DFT results

Crystal  Space group  Method  Remark  Result
MnVCaP2  #119  DFT-PBEsol  -  lowest zone-center optical phonon frequency (negative if imaginary) 160.3 1/cm
MnH2F6  C2/c  r2SCAN+U+rVV10  -  avg. Bader vol. (Mn) 6.4 Å3; avg. Bader vol. (H) 1.1 Å3; avg. Bader vol. (F) 14.5 Å3
NpCa2O4  #55  DFT (r2SCAN)  -  energy above the convex hull 28 meV per atom; cohesive energy 6.23 eV/atom; density 6.26 g cm⁻³; formation energy per atom including spin-orbit coupling -3.394 eV/atom
AmCm3V4O16  #21  DFT (r2SCAN)  -  net magnetisation 1 μB per formula unit; saturation magnetic polarisation Js 0.034 T
Ba2ZnGa7  P-4m2  DFT (r2SCAN)  -  lightness in the CIE L*a*b* color space 81; CIELAB red-green coordinate a* 1; yellowness (b*) -2; CIE 1976 a,b chroma 2
NiRu3Y4  #139  DFT (r2SCAN)  -  volume 19.4 Å³/atom
Al6Au3Co  #156  DFT (r2SCAN)  -  bulk modulus K 129 GPa
Al2CS  #115  PET-OMat-S (machine-learned potential)  -  formation energy per atom -0.55 eV/atom
Au2AgBa2  #12  DFT (r2SCAN)  -  shortest Ag–Au distance 2.79 Å; shortest Ba–Au distance 3.42 Å
YSr2S3  #164  r2SCAN+rVV10  -  density 4.05 g cm⁻³; energy above the convex hull of competing phases 28 meV per atom; cohesive energy 5.31 eV/atom; DOS at EF 0.23 per eV per atom
AsP  C2/m  r2SCAN+rVV10  -  arsenic 4s occupation number per atom 1.7; band center ε_4s − E_VBM of occupied As states -11.09 eV; arsenic 4p occupation number per atom 3.2; band center ε_4p − E_VBM of occupied As states -4.25 eV; phosphorus 3p occupation number per atom 3.3; band center ε_3p − E_VBM of occupied P states -4.47 eV
C15 Pt2Pr  -  r2SCAN + SOC  The undoped crystal's own electrons and holes change the coefficient by 10 μV/K or more up to 10²¹ per cm³ at 300 K, up to 10²¹ at 600 K and up to 10²¹ at 900 K, and the second set's often at heavier doping and lower temperature too. Those values hang on the overlap, and on giving electrons and holes the same relaxation time  thermoelectric power of the undoped crystal at 300 K with density-of-states scattering -5 μV/K; thermoelectric power of the undoped crystal at 600 K with density-of-states scattering 1 μV/K; thermoelectric power of the undoped crystal at 900 K with density-of-states scattering 6 μV/K